DFT results

ZrPbO3 (No. 38)
functional: vdW-DF-cx
volume of the unit cell: 145.7 Å³
number of atoms in the cell: 10
volume per atom: 14.57 Å³

BaLa2GeF4 (R-3m)
functional: r2SCAN+rVV10
unit cell volume (hexagonal axes, 24 atoms): 506.6 Å³
volume per atom: 21.11 Å³